{"compound": "BiK6F12", "space_group": "R-3, #148", "method": "DFT (r2SCAN)", "volume [Å³/atom]": 21.0}
{"compound": "Al3Ta2", "space_group": "P4/m, #83", "method": "optB88-vdW", "volume [Å³/atom]": 16.4}
{"compound": "Ta2Ca4O9", "space_group": "P6_3/m, #176", "method": "DFT (r2SCAN)", "volume [Å³/atom]": 13.9}
{"compound": "Sc6CuSe3S2", "space_group": "C2/m, #12", "method": "DFT (r2SCAN)", "volume [Å³/atom]": 19.3}